Calculated properties

## Zn2NCl (Pna21)
DFT-r2SCAN results
m_e*[010]: 0.28 m_e
m_e* along c: 0.29 m_e
effective mass of electrons along the crystallographic a axis: 0.31 m_e

## K2Al2O(PO4)2 (P-1)
DFT-r2SCAN results
electron effective mass at 7° from the b axis: 0.50 m_e
electron effective mass perpendicular to that direction: 0.53 m_e

## MnPuO4(OH)2 (Cm)
DFT-r2SCAN results
CB effective mass m_e* at 5° from the a* direction: 0.56 m_e
m_e*[010]: 5.0 m_e
effective mass of electrons at an angle of 5° to the crystallographic c axis: 9.2 m_e

## Rb2AuBr (Cmcm)
r2SCAN+rVV10 results
effective mass of electrons along the crystallographic a axis: 0.31 m_e
m_e* along c: 0.52 m_e

## Pb3Ho2Sn3S12 (Pmc21)
DFT-r2SCAN results
effective mass of electrons along the crystallographic a axis: 0.37 m_e
m_e* along c: 0.40 m_e
m_e*[010]: 0.87 m_e

## Sc4O4S3 (Amm2)
DFT-r2SCAN results
effective mass of electrons along the crystallographic a axis: 0.14 m_e
m_e*[010]: 2.1 m_e
m_e* along c: 42 m_e

## europium(II) hydride (Pnma)
DFT-r2SCAN results
m_e*[010]: 0.66 m_e
effective mass of electrons along the crystallographic a axis: 0.86 m_e
m_e* along c: 1.3 m_e

## NaCoBr3 (Ama2)
r2SCAN+U+rVV10 results
m_e* along c: 6.5 m_e
effective mass of electrons along the crystallographic a axis: 48 m_e

## BaCa2P2 (P-3m1)
r2SCAN+rVV10 results
electron eff. mass (ab plane): 0.56 m_e
m_e* along c: 0.81 m_e

## Na2Ni(SeO4)2·2H2O (P-1)
r2SCAN+U results
conduction-band effective mass at 8° from the a axis: 0.54 m_e
electron effective mass at 8° from the normal to the ac plane: 0.58 m_e
effective mass of electrons at an angle of 11° to the crystallographic c axis: 0.62 m_e

## NaSc(HPO4)2 (Cc)
DFT-r2SCAN results
CB effective mass m_e* at 15° from the a* direction: 23 m_e
m_e*[010]: 32 m_e

## Cs3(BF4)F2 (Cmc21)
DFT-r2SCAN results
m_e*[010]: 0.53 m_e
m_e* along c: 0.59 m_e
effective mass of electrons along the crystallographic a axis: 0.59 m_e

## BaAu2GeSe2S2 (C2)
r2SCAN+rVV10 results
m_e*[010]: 0.33 m_e
electron effective mass along a direction 19° from the reciprocal axis c*: 0.41 m_e
conduction-band effective mass at 19° from the a axis: 0.43 m_e

## Pr2NpO6 (Pnnm)
DFT-r2SCAN results
m_e*[010]: 4.1 m_e
m_e* along c: 14 m_e
effective mass of electrons along the crystallographic a axis: 25 m_e

## Hg(IO3)2 (P21)
r2SCAN+rVV10 results
m_e*[010]: 1.2 m_e
electron effective mass along a direction 3° from the reciprocal axis c*: 2.0 m_e
conduction-band effective mass at 3° from the a axis: 6.1 m_e

## Mg2InCr3S8 (R-3m)
DFT-r2SCAN results
electron eff. mass (ab plane): 0.81 m_e
m_e* along c: 30 m_e

## arsenic(III) sulfide (Pnma)
r2SCAN+rVV10 results
m_e*[010]: 0.14 m_e
m_e* along c: 0.89 m_e
effective mass of electrons along the crystallographic a axis: 7.9 m_e

## Fe(C3H6O)2(SCN)2 (P-1)
r2SCAN+rVV10 results
conduction-band effective mass at 16° from the a axis: 1.3 m_e
electron m* at 16° relative to [110]: 2.7 m_e

## Cr3W(PO4)6 (P1)
r2SCAN+U results
electron effective mass at 16° from the b axis: 11 m_e
CB effective mass m_e* at 15° from the a* direction: 20 m_e
electron m* at 21° relative to [01−1]: 47 m_e

## Zr2RuPdBi2 (I-42d)
DFT-r2SCAN results
electron eff. mass (ab plane): 0.68 m_e
m_e* along c: 1.2 m_e

## NaInSn2Br8 (P2/m)
r2SCAN+rVV10 results
effective mass of electrons at an angle of 20° to the crystallographic c axis: 0.86 m_e
CB effective mass m_e* at 20° from the a* direction: 2.2 m_e
m_e*[010]: 2.5 m_e

## Cs2TlI3 (Immm)
r2SCAN+rVV10 results
m_e*[010]: 0.20 m_e
effective mass of electrons along the crystallographic a axis: 2.6 m_e

## KNa2SbCl6 (R3)
r2SCAN+rVV10 results
electron eff. mass (ab plane): 1.7 m_e
m_e* along c: 2.8 m_e

## SrPaUS6 (P-31c)
r2SCAN+rVV10 results
electron eff. mass (ab plane): 14 m_e
m_e* along c: 15 m_e

## Ge4SeS3 (Pm)
r2SCAN+rVV10 results
m_e*[010]: 0.19 m_e
conduction-band effective mass at 2° from the a axis: 0.46 m_e
electron effective mass along a direction 2° from the reciprocal axis c*: 5.9 m_e

## Tl3YAc2S6 (C2/m)
r2SCAN+rVV10 results
conduction-band effective mass at 9° from the a axis: 0.60 m_e
m_e*[010]: 0.89 m_e
electron effective mass along a direction 9° from the reciprocal axis c*: 2.0 m_e

## β-Ca3Al2N4
DFT-r2SCAN results
m_e* along c: 0.74 m_e
effective mass of electrons along the crystallographic a axis: 1.6 m_e
m_e*[010]: 2.3 m_e

## Ag2PbF6 (P-1)
r2SCAN+rVV10 results
conduction-band effective mass at 3° from the a axis: 0.91 m_e
electron effective mass along a direction 13° from the reciprocal axis c*: 5.0 m_e
electron effective mass at 10° from the normal to the ac plane: 43 m_e

## C15H23AlSi (P-1)
r2SCAN+rVV10 results
electron m* at 8° relative to [110]: 1.9 m_e
electron m* at 8° relative to [1−10]: 8.9 m_e
electron effective mass along a direction 6° from the reciprocal axis c*: 35 m_e

## TlScS2 (R-3m)
DFT-r2SCAN results
electron eff. mass (ab plane): 0.79 m_e
m_e* along c: 0.86 m_e

## TbAl3(BO3)4 (R32)
DFT-r2SCAN results
electron eff. mass (ab plane): 6.9 m_e
m_e* along c: 1.4 m_e

## RbHg2GaF8 (P-1)
DFT-r2SCAN results
electron m* at 11° relative to [01−1]: 0.50 m_e
CB effective mass m_e* at 11° from the a* direction: 0.63 m_e
electron m* at 15° relative to [011]: 0.70 m_e